Computed values

1. Ta2BaO6 in P-31m: r²SCAN electron polaron level depth (E_CBM − ε_pol) 2.48 eV, EST (electron) 0.99 eV
2. BiTeOF7 in P2_1: r2SCAN+rVV10 electron polaron level depth (E_CBM − ε_pol) 3.28 eV, EST (electron) 1.53 eV, EST (electron localised on a metal or metalloid) 1.53 eV
3. anticotunnite Li2O: r²SCAN electron polaron level depth (E_CBM − ε_pol) 3.01 eV, EST (electron) 0.82 eV